With PET-OMAD-S (machine-learned potential), we obtain for Ag2CuIn (P3m1) a cell volume V of 67.51 Å³ and a number of formula units Z of 1.
With rVV10, we obtain for HfSn2S3Se3 (R3) a cell volume V (hexagonal axes, 27 atoms) of 686.9 Å³ and a volume per atom of 25.44 Å³.